{"compound": "Al2Pd5Ce", "space_group": "I4/mmm", "method": "DFT (r2SCAN)", "formation enthalpy [eV atom⁻¹]": -0.89}
{"compound": "Ti2WAl", "space_group": "P4/mmm", "method": "WC", "formation enthalpy [eV atom⁻¹]": -0.29}
{"compound": "Hf4C2Te", "space_group": "R-3m", "method": "DFT (r2SCAN)", "formation enthalpy [eV atom⁻¹]": -0.79}
{"compound": "Ca3AgBi3", "space_group": "C2/m", "method": "r2SCAN+rVV10", "formation enthalpy [eV atom⁻¹]": -0.74}
{"compound": "Ca4SrBaP4", "space_group": "C2/m", "method": "DFT (r2SCAN)", "formation enthalpy [eV atom⁻¹]": -1.34}
{"compound": "ZnGaSnSb3", "space_group": "Imm2", "method": "r2SCAN+rVV10", "formation enthalpy [eV atom⁻¹]": -0.09}
{"compound": "HgZn4MgO6", "space_group": "C2", "method": "DFT (r2SCAN)", "formation enthalpy [eV atom⁻¹]": -1.49}
{"compound": "Fe6CrGe", "space_group": "Pm-3", "method": "DFT (r2SCAN)", "formation enthalpy [eV atom⁻¹]": 0.06}
{"compound": "InAg6Sb", "space_group": "P-6m2", "method": "DFT (r2SCAN)", "formation enthalpy [eV atom⁻¹]": 0.01}
{"compound": "MoCrN", "space_group": "P4/nmm", "method": "MACE-MPA-0 (machine-learned potential)", "formation enthalpy [eV atom⁻¹]": -0.31}
{"compound": "La2NS", "space_group": "R-3m", "method": "DFT (r2SCAN)", "formation enthalpy [eV atom⁻¹]": -1.99}
{"compound": "InDy2Si2", "space_group": "Pbam", "method": "DFT (r2SCAN)", "formation enthalpy [eV atom⁻¹]": -0.75}
{"compound": "VRb2S3", "space_group": "Cmcm", "method": "r2SCAN+rVV10", "formation enthalpy [eV atom⁻¹]": -1.37}
{"compound": "Ni4Ag3LaO12", "space_group": "Im-3", "method": "DFT (r2SCAN)", "formation enthalpy [eV atom⁻¹]": -1.10}
{"compound": "ZnHgSSe", "space_group": "P63mc", "method": "WC", "remark": "doubtful: it includes the strain energy of another functional's geometry", "formation enthalpy [eV atom⁻¹]": -0.42}
{"compound": "Al2PtTi3N", "space_group": "Fd-3m", "method": "DFT (r2SCAN)", "formation enthalpy [eV atom⁻¹]": -1.23}
{"compound": "Co8W2NbTa", "space_group": "P3m1", "method": "MS1", "remark": "doubtful: it includes the strain energy of another functional's geometry", "formation enthalpy [eV atom⁻¹]": -0.04}
{"compound": "TaThN3", "space_group": "Pm-3m", "method": "DFT (r2SCAN)", "formation enthalpy [eV atom⁻¹]": -1.49}
{"compound": "Zn6SSe2Te3", "space_group": "P3m1", "method": "WC", "remark": "doubtful: it includes the strain energy of another functional's geometry", "formation enthalpy [eV atom⁻¹]": -0.40}
{"compound": "Mg3Fr2H8", "space_group": "C2/m", "method": "DFT (r2SCAN)", "formation enthalpy [eV atom⁻¹]": -0.26}
{"compound": "CdGeN2", "space_group": "R-3m", "method": "AM05", "formation enthalpy [eV atom⁻¹]": 0.62}
{"compound": "Pb3PtBa", "space_group": "I4mm", "method": "PET-OMat-S (machine-learned potential)", "formation enthalpy [eV atom⁻¹]": -0.46}
{"compound": "NaMnCrF6", "space_group": "P321", "method": "r2SCAN+U", "formation enthalpy [eV atom⁻¹]": -3.05}
{"compound": "Ti2Ni2GeSi", "space_group": "Pmc21", "method": "r2SCAN-L", "remark": "doubtful: it includes the strain energy of another functional's geometry", "formation enthalpy [eV atom⁻¹]": -0.72}
{"compound": "PtLaH5", "space_group": "C2/c", "method": "DFT (r2SCAN)", "formation enthalpy [eV atom⁻¹]": -0.56}
{"compound": "Pr2MgNiO6", "space_group": "R-3", "method": "DFT (r2SCAN)", "formation enthalpy [eV atom⁻¹]": -2.76}
{"compound": "NaPuWO8S", "space_group": "I-4", "method": "DFT (r2SCAN)", "formation enthalpy [eV atom⁻¹]": -2.38}
{"compound": "Yb2KF7", "space_group": "Cmmm", "method": "DFT (r2SCAN)", "formation enthalpy [eV atom⁻¹]": -3.91}
{"compound": "Rh4NiCu5", "space_group": "P3m1", "method": "hybrid DFT (HSE06)", "remark": "doubtful: it includes the strain energy of another functional's geometry", "formation enthalpy [eV atom⁻¹]": 0.03}
{"compound": "Ir3TcNp2P4", "space_group": "P-4m2", "method": "DFT (r2SCAN)", "formation enthalpy [eV atom⁻¹]": -1.04}
{"compound": "Hf2Ni2AlBi", "space_group": "I-42d", "method": "DFT (r2SCAN)", "formation enthalpy [eV atom⁻¹]": -0.53}
{"compound": "Pt2B", "space_group": "Pnnm", "method": "DFT (r2SCAN)", "formation enthalpy [eV atom⁻¹]": -0.28}